DFT results

[DFT-r2SCAN] trigonal NbSiS4 (space group P-3m1): magnetic moment = 0.00 μB per formula unit
[DFT-r2SCAN] LuRh5Zn4 (space group Cmmm): net moment = 0.00 μB/formula unit
[rev-vdW-DF2] orthorhombic MgGa2SnN4 (space group Pmn21): net moment = 0.00 μB/formula unit
[DFT-PBE] tetragonal Zr4CoPt15 (space group P4/mmm) (remark: another spin order may be lower): M_tot per f.u. = 2.84 μB
[r2SCAN+U] BaCo2(AsO4)2 (space group P-1): total magnetic moment per formula unit = 0.00 μB
[DFT-r2SCAN] NaV2O4 (space group Pnma): magnetic moment per formula unit = 3.00 μB
[DFT-r2SCAN] monoclinic LiAlH4 (lithium aluminum hydride) (space group P2/c): net moment = 0.00 μB/formula unit
[DFT-r2SCAN] SrPd3Ag2 (space group P6/mmm): magnetic moment = 0.00 μB/formula unit
[DFT-r2SCAN] CaTi2O4 (space group Cmcm): total spin moment = 0.00 μB/formula unit
[PBEsol+SOC] tetragonal Mn2CoZn (space group P4mm): magnetic moment = 6.68 μB/formula unit
[DFT-r2SCAN] monoclinic CaPd3Si2 (space group C2/m): M_tot per f.u. = 0.00 μB
[DFT-r2SCAN] tetragonal MgOsGe2 (space group P42/mnm): magnetic moment per formula unit = 0.00 μB